According to PET-OMAD-S (machine-learned potential), Al2 Mo1 W1 in Cmmm has a volume of the conventional unit cell of 120.7 Å³ and a number of formula units Z of 2.
At the r2SCAN+D3(BJ) level, Ag1 Al1 Au2 in P4/mmm shows a volume of the conventional unit cell (4 atoms) of 65.42 Å³.